Simulation summary

r²SCAN predicts that ScNiSi in Pnma has a clean-limit London penetration depth (r2SCAN, with any spin-orbit correction) of 67 nm, a ξ<sub>clean</sub> (r²SCAN, incl. spin-orbit coupling correction, if any) of 3011 nm, a product λ⟨ω²⟩ of EPC constant and mean square phonon frequency in r2SCAN, with any SOC correction of 202 meV² and an electron-phonon-coupling-weighted log-average phonon energy of 20.1 meV.